Computed values

formula, symmetry, system, method, remark, result
"amorphous W-Ni-P-Ta (25 at.% Ni, 25 at.% P and 20 at.% Ta, balance W)", -, -, r2SCAN, a learned potential made the glass, lattice vibrational entropy at room temperature 3.85 k_B per atom; zero-point vibrational energy 36.2 meV/atom
NbV2Si6, C222, -, PBEsol+DMFT, -, Sommerfeld coefficient γ 15.390 mJ/(mol K²)
NbCuSe₃, "R3̄, rhombohedral", -, PBEsol+DMFT, -, Sommerfeld coefficient γ 3.500 mJ/(mol K²)
Ni₂LaBaSb₂, "P3̄m1, trigonal", -, PBEsol+DMFT, -, Sommerfeld coefficient γ 8.712 mJ/(mol K²)
Co₄NiGe₂, "R3̄m, rhombohedral", +0.75% isotropic strain within the (0001) plane, PBEsol+DMFT, -, Sommerfeld coefficient γ 36.414 mJ/(mol K²)
Ni3Ge2, R-3m, "(0001) surface, 6.1 Å film", PBEsol+DMFT, -, Sommerfeld coefficient γ 11.785 mJ/(mol K²)
Pt₁₂WMg₃, "P4/mmm, tetragonal", -, r2SCAN, -, convex hull distance ΔE_hull 2 meV/atom; cohesive energy Ec 5.63 eV per atom; density of states at the Fermi energy 0.76 per eV per atom; band value of the electronic specific heat coefficient 28.8 mJ/(mol K²); calculated density 17.74 g/cm^3; heat of formation with spin-orbit effects included -0.526 eV per atom
Al₃AgCo₂, "P3m1, trigonal", -, PBEsol+DMFT, -, Sommerfeld coefficient γ 70.80 mJ/(mol K²)